Simulation summary

r2SCAN gives K6BeMoO4F6 (space group R3m) a total spin moment of 0.00 μB/formula unit.

mBEEF predicts that Cs3O4RbRh (space group Cm, #8) (remark: another spin order may be lower) has a total spin moment of 3.00 μB/formula unit.

r2SCAN gives Dy3Ru3Th (space group R3m, #160) (remark: 4f moments left out) a total spin moment of 0.00 μB/formula unit.

PBEsol predicts that CoFe14Mn (space group Cmmm, #65) has a total spin moment of 32.89 μB/formula unit.

r2SCAN gives F22O4Te5 (space group I4/mmm, #139) a total spin moment of 0.00 μB/formula unit.

r2SCAN predicts that Bi2LiO6Os (space group P21/c, #14) has a total spin moment of 0.00 μB/formula unit.

PBEsol predicts that LiNiO2 (space group C2/m, #12) (remark: other calculations of this phase find no net moment) has a total spin moment of 1.0 μB/formula unit.

PBEsol gives Co3NiSi2 (space group Pm, #6) (remark: another spin order may be lower) a total spin moment of 0.85 μB/formula unit.

r2SCAN+U predicts that CuO7S2 (space group P-1, #2) has a total spin moment of 0.00 μB/formula unit.

r2SCAN+rVV10 gives Al2MgP4Si (space group Pmn21, #31) a total spin moment of 0.00 μB/formula unit.

r2SCAN predicts that Hf2Re3W (space group P63/mmc, #194) has a total spin moment of 0.00 μB/formula unit.

r2SCAN gives Li2MnSe4Si (space group I-4, #82) a total spin moment of 0.00 μB/formula unit.

PBE gives Ag2Co3Ru (space group P3m1, #156) (remark: another spin order may be lower) a total spin moment of 4.67 μB/formula unit.

optB86b-vdW predicts that Se2SiSn (space group Pmc21, #26) has a total spin moment of 0.00 μB/formula unit.

PBE+U predicts that CaNiO4Tl (space group P212121, #19) has a total spin moment of 0.00 μB/formula unit.

PBEsol predicts that NbNi5Pd3 (space group Imm2, #44) (remark: another spin order may be lower) has a total spin moment of 0.67 μB/formula unit.

r2SCAN predicts that Cu3O4Zr (space group C2/m, #12) has a total spin moment of 0.00 μB/formula unit.

PBEsol gives GdKSSe (space group P2/m, #10) (remark: another spin order may be lower) a total spin moment of 7.0 μB/formula unit.

MS0 gives CrRh2Pb (space group I4/mmm) a total spin moment of 0.00 μB/formula unit.

LDA predicts that Cu4Pd4Pt3 (space group C2/m, #12) has a total spin moment of 0.00 μB/formula unit.

HSE06 predicts that AlAs4GaHgSi (space group Pc, #7) has a total spin moment of 0.00 μB/formula unit.

r2SCAN+rVV10 predicts that La4Sb8Zn3 (space group P-42m, #111) has a total spin moment of 0.00 μB/formula unit.

r2SCAN predicts that RbCaCl3 (space group Pm-3m) has a total spin moment of 0.00 μB/formula unit.

r2SCAN gives MoO5Re (space group Amm2, #38) a total spin moment of 0.00 μB/formula unit.